Simulation summary

r2SCAN meta-GGA gives the Y-In-Al compound Y₆InAl₅ in Immm, orthorhombic an ε2^inter(0.5 eV) of 4.1, an ε2^inter(0.75 eV) of 9.9, an ε2^inter(1 eV) of 15, an ε2^inter(1.25 eV) of 34, an ε2^inter(1.5 eV) of 42 and an ε2^inter(2 eV) of 30.
r²SCAN+U gives Fe₂Ti₃Sb(PO₄)₆ in P1, triclinic a formation energy from the elements of -2.52 eV per atom.
DFT-LDA predicts that the scandium aluminum oxide Sc₃AlO₆ in P3̄m1, trigonal has a CBM effective mass of 0.77 mₑ.
rVV10 predicts that C4H12F2CuN20 in P4nc has a bulk modulus B0 of 31 GPa.